Within r2SCAN, NaCoGeO4 in Cmc2_1 is found to have a total spin moment per formula unit of 0.00 μB.

KSnS2 in C2/m was studied in r2SCAN (remark: the magnetic order is undecided), where its net moment equals 0.3 μB/formula unit.

Within PBE, ZrSnS3 in Pnma is found to have a magnetic moment of 0.00 μB per formula unit.

BeO in F-43m was studied in r2SCAN, where its net moment per formula unit equals 0.00 μB.

Li5MnO6 in P-3 was studied in r²SCAN+U, where its M_tot equals 0.00 μB per formula unit.

Within HSE06+D3, BaCoSiO4 in P6_3 is found to have a total magnetic moment per formula unit of 0.00 μB.

Within PBE, RbCaBi in P4/nmm is found to have a magnetic moment of 0.00 μB per formula unit.

Mn4Fe5 in P4/nmm was studied in r2SCAN (remark: the magnetic order is undecided), where its magnetic moment equals 0.00 μB per formula unit.